Calculated properties

At the mBEEF level, Al2PAs (R3m) shows a conventional cell volume (hexagonal axes, 12 atoms) of 258.7 Å³.
According to HSE06, Cu3AuIn5Sn3 (Cm) has a conventional cell volume (Z = 2) of 535.0 Å³.
According to PBEsol, monoclinic LiYO2 has a conventional cell volume (Z = 4) of 204.0 Å³.
At the HSE06 level, MgZnSe2 (Pna21) shows a conventional cell volume (16 atoms) of 396.4 Å³ and a volume per atom of 24.78 Å³.
At the SCAN level, double perovskite Ba2ScSbO6 shows a conventional cell volume (Z = 4) of 554.4 Å³ and a volume per atom of 13.86 Å³.
At the r2SCAN level, ScZr3Ni12 (P-6m2) shows a conventional cell volume (Z = 1) of 203.0 Å³.
According to PET-MAD-S 1.6 (machine-learned potential), A15 Nb3Ge has a conventional cell volume of 137.7 Å³ and a number of atoms in the cell of 8.
According to LDA, NaSe (P-62m) (remark: doubtful) has a conventional cell volume (12 atoms) of 286.3 Å³ and a volume per atom of 23.86 Å³.
According to PBE, In2Al5Ga (Fmmm) has a conventional cell volume of 629.4 Å³, a number of formula units Z of 4 and a volume per atom of 19.67 Å³.
At the r2SCAN level, Ni2PtSi (I4/mcm) shows a conventional cell volume of 191.2 Å³ and a number of atoms in the cell of 16.
At the PBE level, TlAuSe (Cmcm) shows a conventional cell volume (12 atoms) of 376.9 Å³.
At the PBEsol level, YNi3Al2 (Cmmm) shows a conventional cell volume (12 atoms) of 174.2 Å³.
At the r2SCAN level, HfAu2Zn (Fm-3m) shows a conventional cell volume of 279.4 Å³ and a number of atoms in the cell of 16.
According to PBEsol, LaYSe2 (P4/mmm) has a conventional cell volume of 101.2 Å³ and a number of formula units Z of 1.
According to r2SCAN, Sr4PSbI2 (P2/m) has a conventional cell volume of 301.0 Å³ and a number of atoms in the cell of 8.
According to PBE, Ga4Sb3Bi (P-4m2) has a conventional cell volume of 246.5 Å³ and a number of formula units Z of 1.
At the r2SCANh level, NaSrAlH6 (F-43m) shows a conventional cell volume (Z = 4) of 402.7 Å³.
According to r2SCAN, HfTaMo4 (Cmmm) has a conventional cell volume of 200.9 Å³, a number of formula units Z of 2 and a volume per atom of 16.74 Å³.
According to LDA, simple cubic Bi has a conventional cell volume (1 atom) of 32.61 Å³.
According to r2SCAN, GdCuO3 (Pnma) has a conventional cell volume (20 atoms) of 232.3 Å³.
According to MACE-MPA-0 (machine-learned potential), ordered Hf0.5Ti0.5Au4Zn3 (Cmmm) has a conventional cell volume of 535.9 Å³, a number of atoms in the cell of 32 and a volume per atom of 16.75 Å³.
At the r2SCAN+rVV10 level, Cu2AgZn (P4/mmm) shows a conventional cell volume of 52.85 Å³ and a number of formula units Z of 1.
According to PBEsol, CaNiSi2 (P63/mmc) has a conventional cell volume (Z = 2) of 134.6 Å³.
At the PBEsol level, Hf5ZrC2P2 (Amm2) shows a conventional cell volume of 312.5 Å³ and a number of formula units Z of 2.